Q: What does r2SCAN + SOC give for p-type carriers in Ag2HgGeTe2S2 (Fmm2) (remark: The undoped crystal's own electrons and holes change the coefficient by 10 μV/K or more up to 10¹⁹ per cm³ at 300 K, up to 10²⁰ at 600 K and up to 10²⁰ at 900 K, and the second set's often at heavier doping and lower temperature too. Those values, of which some even have their sign reversed, hang on the overlap, and on giving electrons and holes the same relaxation time. r2SCAN can close a real gap. HSE06 gives these bands a gap of 0.43 eV)?
A: The Seebeck coefficient S at T = 600 K and doping concentration 1e+18 cm⁻³ is -34 μV/K, the Seebeck coefficient S at T = 600 K and doping concentration 1e+19 cm⁻³ is 22 μV/K, the Seebeck coefficient S at T = 600 K and doping concentration 1e+20 cm⁻³ is 214 μV/K and the Seebeck coefficient S at T = 600 K and doping concentration 1e+21 cm⁻³ is 95 μV/K.